BaFeCu5As2 (Pmm2) by r2SCAN+rVV10 => volume of the unit cell 153.0 Å³, number of atoms in the cell 9
In3Al3Se2Te4 (Cm) by r2SCAN+D3(BJ) => volume of the unit cell 769.8 Å³, number of atoms in the cell 24
TaNb2Pt3 (P4/mmm) by r2SCAN meta-GGA => volume of the unit cell 96.89 Å³, number of formula units Z 1
Sr3FeTiO7 (Aea2) by r2SCAN+U => volume of the unit cell (48 atoms) 611.0 Å³, volume per atom 12.73 Å³
Pt2SSe3 (C2/m) by PBE+D3(BJ) => volume of the unit cell 459.9 Å³, number of formula units Z 4
NaCoVSe3 (P2_1/m) by r2SCAN meta-GGA => volume of the unit cell 244.6 Å³, number of atoms in the cell 12, volume per atom 20.38 Å³
face-centered cubic silver by PET-OMAD-S (machine-learned potential) => volume of the unit cell (4 atoms) 66.41 Å³, volume per atom 16.60 Å³
SrNi6Ge4 (P-6m2) by r2SCAN meta-GGA => volume of the unit cell (11 atoms) 153.0 Å³